Computed values

ZrSnSe3S (Pmn21) by r2SCAN+rVV10 shifted to the HSE06 gap -> long-wavelength refractive index 3.14, ε_inf 9.84, 589 nm refractive index 3.74, birefringence in the long-wavelength limit 0.487, Δn at 589 nm 1.444, direct absorption onset at α = 1 μm⁻¹ 1.12 eV